DFT results

crystal & space group & theory & result \\
\hline
tetragonal NiCu & P4/nmm & WC & unit cell volume (4 atoms) 43.26 Å³; volume per atom 10.81 Å³ \\
monoclinic V4Co3Pd3 & Pm & PBEsol & unit cell volume (Z = 1) 124.9 Å³ \\
hexagonal SnSi2 & P6/mmm & PET-OMAD-S (machine-learned potential) & unit cell volume (Z = 1) 58.37 Å³ \\
Ca2Ni3 & P-3m1 & r2SCAN & unit cell volume 111.2 Å³; number of atoms in the cell 5 \\
U3ReO12 & Im-3m & PBEsol & unit cell volume 531.9 Å³; number of formula units Z 2 \\
Ba2AuN & R-3m & HSE06 & cell volume V (hexagonal axes) 342.6 Å³; number of formula units Z 3 \\
AsGaSe2Te & R3m & PBE+D3(BJ) & cell volume V (hexagonal axes) 353.3 Å³; number of atoms in the cell 15; volume per atom 23.56 Å³ \\
orthorhombic Ca3Si4 & Immm & r2SCAN & cell volume V (14 atoms) 312.3 Å³; volume per atom 22.31 Å³ \\